Simulation summary

We ran r²SCAN with HSE06 band edges on F_S in KPt₂S₃ (space group No. 166) (at the defect's most favorable μ limit) and found that its formation energy (charge +1, Fermi level at VBM) is 1.51 eV, its formation energy (charge 0, Fermi level at VBM) is 2.52 eV and its formation energy (charge -1, Fermi level at VBM) is 4.16 eV.

We ran r²SCAN with HSE06 band edges on V_Ca in CaAgScS₃ (space group No. 11) (at the defect's most favorable μ limit) (remark: further charges may be stable) and found that its formation energy (charge +2, Fermi level at VBM) is 0.95 eV, its formation energy (charge +1, Fermi level at VBM) is 1.50 eV, its formation energy (charge 0, Fermi level at VBM) is 1.11 eV and its formation energy (charge -2, Fermi level at VBM) is 1.44 eV.

When V_O in KLi₄NbO₅ (space group No. 2) (2i site, fractional coordinates 0.42, 0.71, 0.87, growth regime where this defect forms most readily) is calculated with r²SCAN with HSE06 band edges, the formation energy (charge +2, Fermi level at VBM) is -4.99 eV, the formation energy (charge +1, Fermi level at VBM) is -1.80 eV, the formation energy (charge 0, Fermi level at VBM) is 1.70 eV and the formation energy (charge -1, Fermi level at VBM) is 6.56 eV.

When interstitial H in Cu2In2TeS3 (space group C2) (in the growth that favours it most) is calculated with r²SCAN with HSE06 band edges (remark: further charges may be stable), the formation energy (charge +1, Fermi level at VBM) is 0.81 eV, the formation energy (charge 0, Fermi level at VBM) is 1.81 eV and the formation energy (charge -1, Fermi level at VBM) is 2.64 eV.

We ran r²SCAN+rVV10 with HSE06 band edges on N_S in potassium lanthanum sulfide (space group No. 166) (at the defect's most favorable μ limit) and found that its formation energy (charge +2, Fermi level at VBM) is -0.37 eV, its formation energy (charge +1, Fermi level at VBM) is 0.55 eV, its formation energy (charge 0, Fermi level at VBM) is 1.67 eV and its formation energy (charge -1, Fermi level at VBM) is 2.93 eV.

When V_S in Sc₄SeS₅ (space group No. 12) (4i site, fractional coordinates 0.34, 0, 0.67, growth regime where this defect forms most readily) is calculated with r²SCAN with HSE06 band edges (remark: further charges may be stable), the formation energy (charge +2, Fermi level at VBM) is -1.90 eV, the formation energy (charge +1, Fermi level at VBM) is -0.98 eV and the formation energy (charge 0, Fermi level at VBM) is -0.01 eV.

We ran r²SCAN with HSE06 band edges on Hᵢ in RbYO₂ (space group No. 166) (at the defect's most favorable μ limit) and found that its formation energy (charge +1, Fermi level at VBM) is -1.49 eV and its formation energy (charge -1, Fermi level at VBM) is 5.78 eV.

We ran r²SCAN with HSE06 band edges on Si_Al in Cu₂GaAlSe₂S₂ (space group No. 5) (at the defect's most favorable μ limit) (remark: further charges may be stable) and found that its formation energy (charge +1, Fermi level at VBM) is -0.49 eV, its formation energy (charge 0, Fermi level at VBM) is 1.55 eV and its formation energy (charge -1, Fermi level at VBM) is 3.54 eV.

We ran r²SCAN with HSE06 band edges on V_Sr in SrMg₃SiN₄ (space group No. 88) (at the defect's most favorable μ limit) (remark: further charges may be stable) and found that its formation energy (charge +2, Fermi level at VBM) is 4.86 eV, its formation energy (charge -1, Fermi level at VBM) is 4.58 eV and its formation energy (charge -2, Fermi level at VBM) is 5.54 eV.

We ran r²SCAN with HSE06 band edges on Pb_Bi in BiSc(BO₃)₂ (space group No. 148) (at the defect's most favorable μ limit) and found that its formation energy (charge 0, Fermi level at VBM) is 0.92 eV and its formation energy (charge -1, Fermi level at VBM) is 2.30 eV.

We ran r²SCAN with HSE06 band edges on Cuᵢ in lithium tetrafluoroaurate (space group No. 15) (at the defect's most favorable μ limit) and found that its formation energy (charge +2, Fermi level at VBM) is -1.51 eV, its formation energy (charge 0, Fermi level at VBM) is 2.46 eV and its formation energy (charge -1, Fermi level at VBM) is 5.69 eV.

We ran r²SCAN+rVV10 with HSE06 band edges on Ba on Mg's site in BaMg5Bi4 (space group P-3m1) (site 1b at 0 0 0.5, in the growth that favours it most) and found that its formation energy (charge 0, Fermi level at VBM) is 0.81 eV and its formation energy (charge -1, Fermi level at VBM) is 1.95 eV.

We ran r²SCAN+rVV10 with HSE06 band edges on Sn_Bi in orthorhombic BiSbSe₃ (at the defect's most favorable μ limit) (remark: further charges may be stable) and found that its formation energy (charge +1, Fermi level at VBM) is 0.07 eV, its formation energy (charge 0, Fermi level at VBM) is 0.56 eV and its formation energy (charge -1, Fermi level at VBM) is 1.05 eV.

We ran r²SCAN+rVV10 with HSE06 band edges on V_P in monoclinic germanium phosphide (4i site, fractional coordinates 0.34, 0, 0.95, growth regime where this defect forms most readily) (remark: further charges may be stable) and found that its formation energy (charge +1, Fermi level at VBM) is 1.99 eV, its formation energy (charge 0, Fermi level at VBM) is 1.85 eV, its formation energy (charge -1, Fermi level at VBM) is 2.13 eV, its formation energy (charge -2, Fermi level at VBM) is 3.03 eV and its formation energy (charge -3, Fermi level at VBM) is 4.17 eV.

When C_O in Ca₄P₆O₁₉ (space group No. 2) (2i site, fractional coordinates 0.39, 0.73, 0.72, growth regime where this defect forms most readily) is calculated with r²SCAN with HSE06 band edges, the formation energy (charge +1, Fermi level at VBM) is 1.19 eV, the formation energy (charge 0, Fermi level at VBM) is 3.82 eV, the formation energy (charge -1, Fermi level at VBM) is 6.80 eV and the formation energy (charge -2, Fermi level at VBM) is 11.30 eV.

We ran r²SCAN with HSE06 band edges on N_O in monoclinic calcium gallate (4e site at (0.14, 0.74, 0.07), most favorable growth conditions for the defect) and found that its formation energy (charge +3, Fermi level at VBM) is -1.43 eV, its formation energy (charge +2, Fermi level at VBM) is -0.48 eV, its formation energy (charge 0, Fermi level at VBM) is 2.40 eV and its formation energy (charge -1, Fermi level at VBM) is 5.33 eV.

We ran r²SCAN with HSE06 band edges on a vanadium atom occupying an Al lattice site in Ca₃Al₂As₄ (space group No. 15) (at the defect's most favorable μ limit) and found that its formation energy (charge +2, Fermi level at VBM) is 0.48 eV, its formation energy (charge +1, Fermi level at VBM) is 0.35 eV, its formation energy (charge 0, Fermi level at VBM) is 0.54 eV, its formation energy (charge -1, Fermi level at VBM) is 1.59 eV, its formation energy (charge -2, Fermi level at VBM) is 3.16 eV and its formation energy (charge -3, Fermi level at VBM) is 5.04 eV.

We ran r²SCAN+rVV10 with HSE06 band edges on Mg vacancy in Mg2CdSeS2 (space group Cmc21) (in the growth that favours it most) (remark: further charges may be stable) and found that its formation energy (charge +4, Fermi level at VBM) is 0.41 eV, its formation energy (charge +3, Fermi level at VBM) is 0.48 eV, its formation energy (charge +2, Fermi level at VBM) is 0.41 eV, its formation energy (charge +1, Fermi level at VBM) is 2.05 eV, its formation energy (charge 0, Fermi level at VBM) is 2.75 eV and its formation energy (charge -1, Fermi level at VBM) is 3.62 eV.

When V_Ba in BaZn₃Sn₄O₁₂ (space group No. 204) (at the defect's most favorable μ limit) is calculated with r²SCAN with HSE06 band edges (remark: further charges may be stable), the formation energy (charge +2, Fermi level at VBM) is 2.59 eV, the formation energy (charge 0, Fermi level at VBM) is 3.66 eV, the formation energy (charge -1, Fermi level at VBM) is 4.12 eV and the formation energy (charge -2, Fermi level at VBM) is 5.09 eV.

When V_S in MgZn₄S₅ (space group No. 156) (1a position (0, 0, 0.13), optimal growth conditions for forming this defect) is calculated with r²SCAN with HSE06 band edges, the formation energy (charge +2, Fermi level at VBM) is -1.41 eV, the formation energy (charge +1, Fermi level at VBM) is 0.81 eV, the formation energy (charge 0, Fermi level at VBM) is 2.16 eV, the formation energy (charge -1, Fermi level at VBM) is 5.28 eV and the formation energy (charge -2, Fermi level at VBM) is 8.62 eV.

We ran r²SCAN with HSE06 band edges on Cu vacancy in Cu2HgSiTe2S2 (space group C2) (in the growth that favours it most) and found that its formation energy (charge 0, Fermi level at VBM) is 0.68 eV and its formation energy (charge -1, Fermi level at VBM) is 0.70 eV.

When V_Tl in TlAlGeS₃ (space group No. 11) (at the defect's most favorable μ limit) is calculated with r²SCAN with HSE06 band edges, the formation energy (charge 0, Fermi level at VBM) is -0.10 eV and the formation energy (charge -1, Fermi level at VBM) is -0.09 eV.

We ran r²SCAN with HSE06 band edges on Al_Ge in germanium disulfide (space group No. 122) (at the defect's most favorable μ limit) and found that its formation energy (charge +3, Fermi level at VBM) is 1.04 eV.

When Hf_La in bixbyite lanthanum oxide (8a position (0, 0, 0), optimal growth conditions for forming this defect) is calculated with r²SCAN with HSE06 band edges (remark: further charges may be stable), the formation energy (charge +1, Fermi level at VBM) is -3.52 eV and the formation energy (charge -1, Fermi level at VBM) is 6.55 eV.

We ran r²SCAN with HSE06 band edges on Ge on As's site in BeGeAs2 (space group I-42d) (in the growth that favours it most) and found that its formation energy (charge 0, Fermi level at VBM) is 1.03 eV and its formation energy (charge -1, Fermi level at VBM) is 1.27 eV.

When V_O in YBiO₄ (space group No. 13) (Wyckoff position 4g (0.25, 0.45, 0.98), in equilibrium with the host's decomposition products) is calculated with r²SCAN with HSE06 band edges, the formation energy (charge +2, Fermi level at VBM) is -2.18 eV.

We ran r²SCAN with HSE06 band edges on a vanadium atom occupying a Ti lattice site in TiGe₂O₆ (space group No. 15) (at the defect's most favorable μ limit) (remark: further charges may be stable) and found that its formation energy (charge +1, Fermi level at VBM) is -2.22 eV, its formation energy (charge -1, Fermi level at VBM) is 4.12 eV and its formation energy (charge -2, Fermi level at VBM) is 9.59 eV.

When Mg on In's site in Cu3In2GaSe6 (space group C2) (site 2a at 0 0.5 0, in the growth that favours it most) is calculated with r²SCAN with HSE06 band edges, the formation energy (charge 0, Fermi level at VBM) is 0.68 eV and the formation energy (charge -1, Fermi level at VBM) is 0.72 eV.

When V_Hg in Cu₂HgSnSe₃S (space group No. 8) (at the defect's most favorable μ limit) is calculated with r²SCAN with HSE06 band edges (remark: further charges may be stable), the formation energy (charge 0, Fermi level at VBM) is 1.55 eV and the formation energy (charge -2, Fermi level at VBM) is 1.84 eV.

We ran r²SCAN with HSE06 band edges on interstitial N in BaHfN2 (space group P4/nmm) (in the growth that favours it most) (remark: further charges may be stable) and found that its formation energy (charge +1, Fermi level at VBM) is 1.48 eV, its formation energy (charge 0, Fermi level at VBM) is 2.58 eV, its formation energy (charge -1, Fermi level at VBM) is 3.89 eV, its formation energy (charge -2, Fermi level at VBM) is 6.67 eV and its formation energy (charge -3, Fermi level at VBM) is 8.80 eV.

When Cu_Ga in CuGaSeS (space group No. 24) (at the defect's most favorable μ limit) is calculated with r²SCAN with HSE06 band edges (remark: further charges may be stable), the formation energy (charge -2, Fermi level at VBM) is 2.21 eV.

When Br_Se in monoclinic gallium(III) selenide (4a position (0.13, 0.41, 0.36), optimal growth conditions for forming this defect) is calculated with r²SCAN with HSE06 band edges, the formation energy (charge +1, Fermi level at VBM) is -0.51 eV and the formation energy (charge -1, Fermi level at VBM) is 3.13 eV.